Computed values

crystal, symmetry, theory, remark, result
monoclinic Al2Te3, No. 8, r2SCAN, -, unit-cell volume (Z = 2) 327.4 Å³
triclinic AuFeFBr3, No. 1, rev-vdW-DF2, -, unit cell volume (6 atoms) 164.0 Å³; volume per atom 27.34 Å³
FrLuSiS4, P212121, HSEsol, -, volume of the conventional unit cell (Z = 4) 735.6 Å³
hexagonal ScOsSi, No. 189, PBEsol, -, unit cell volume 135.4 Å³; number of formula units Z 3
trigonal Sn2ZnTe3, No. 164, SevenNet-0 (machine-learned potential), -, unit cell volume (Z = 1) 177.8 Å³
orthorhombic BaCrN3, No. 63, r2SCAN, -, cell volume 304.4 Å³; number of atoms in the cell 20
cubic Ti2MoCo, No. 225, OFR2, -, volume of the conventional unit cell (16 atoms) 223.7 Å³; volume per atom 13.98 Å³
CoPtCu, P3m1, PBEsol, not the ground state, conventional cell volume 37.82 Å³; number of formula units Z 1
rhombohedral BaTiO3, -, PBE, -, cell volume (hexagonal axes) 202.0 Å³; number of atoms in the cell 15
orthorhombic Ti3Ta3Ge4, No. 38, PBEsol, -, volume of the conventional unit cell (Z = 2) 317.5 Å³
Cs2NaLiTe2, P-4m2, BEEF-vdW, -, volume of the conventional unit cell 238.8 Å³; number of formula units Z 1; volume per atom 39.80 Å³
V5MnSi2, P-4m2, PET-OMat-S (machine-learned potential), -, cell volume 100.7 Å³; number of atoms in the cell 8
monoclinic Al3In2GaP4As2, No. 8, r2SCAN, -, cell volume (24 atoms) 549.5 Å³
GaAl2P3, Imm2, PET-OMat-S+D3(BJ) (machine-learned potential), -, unit cell volume (12 atoms) 242.8 Å³
Ni2GeS4, Fd-3m, r2SCAN, -, cell volume 933.2 Å³; number of atoms in the cell 56
wurtzite InSb, P63mc, PBE, -, conventional cell volume 144.4 Å³; number of formula units Z 2